Simulation summary

[r²SCAN] tetragonal Au2InLa5 in I4/mcm: volume magnetization μ_0M = 0.051 T, spin polarization at the Fermi level = 6 %
[r²SCAN] orthorhombic Co5CrPt6 in Immm: volume magnetization μ_0M = 0.63 T, spin polarization at the Fermi level = -59 %
[r²SCAN] AuBe5-type Ni5Zr in F-43m: volume magnetization μ_0M = 0.25 T, spin polarization at the Fermi level = -61 %
[r2SCAN+rVV10] Ba4Rh in Cmce: volume magnetization μ_0M = 0.020 T, spin polarization at the Fermi level = 0.0 %
[r2SCAN+U+rVV10] cubic Ag4Cl6FMn in F-43m: volume magnetization μ_0M = 0.15 T, spin polarization at the Fermi level = 100 %
[r²SCAN] tetragonal MnPt9Y2 in P4/mmm: volume magnetization μ_0M = 0.29 T, spin polarization at the Fermi level = 6 %
[r²SCAN] cubic CoNiTi4 in F-43m: volume magnetization μ_0M = 0.091 T, spin polarization at the Fermi level = 19 %
[r²SCAN] hexagonal F6Fr2Gd in P-62m: volume magnetization μ_0M = 0.53 T, spin polarization at the Fermi level = -99 %
[r2SCAN+U] rhombohedral B2CrO6Pu in R-3: volume magnetization μ_0M = 0.87 T
[r²SCAN] tetragonal CrTa2 in I4/mmm: volume magnetization μ_0M = 0.10 T, spin polarization at the Fermi level = -36 %
[r2SCAN+rVV10] rhombohedral Cl6CsK2Pu in R3: volume magnetization μ_0M = 0.16 T
[r²SCAN] tetragonal HfRu2Ta in P4/mmm: volume magnetization μ_0M = 0.066 T, spin polarization at the Fermi level = 45 %